Calculations on AsAuBaCa (F-43m, cubic) with r2SCAN yield a unit cell volume of 446.9 Å³ and a number of atoms in the cell of 16. With PBEsol, we obtain for Mg5ZnTe6 (P31m) a unit-cell volume (12 atoms) of 389.6 Å³. Calculations on AgCuGaInTe4 (I-4, tetragonal) with PBEsol yield a volume of the unit cell (Z = 2) of 475.1 Å³ and a volume per atom of 29.69 Å³. With PBEsol, we obtain for Al5Nb3 (Pmmm, orthorhombic) a volume of the conventional unit cell of 128.2 Å³ and a number of atoms in the cell of 8.